Simulation summary

[r²SCAN] NaTlIrF₆ in P3̄1c: hole mass (in the ab plane) = 5.0 m_e, hole mass (along c) = 3.0 m_e
[r²SCAN] Ag₂HfF₆ in P4₂/mnm: hole mass (in the ab plane) = 18 m_e, hole mass (along c) = 6.9 m_e
[r²SCAN] chalcopyrite CuAlSe2 in I-42d: hole mass (in the ab plane) = 1.2 m_e, hole mass (along c) = 0.72 m_e
[r2SCAN+rVV10] Rb₂PdCl₃F in Amm2: hole mass (along a) = 1.3 m_e, hole mass (along b) = 43 m_e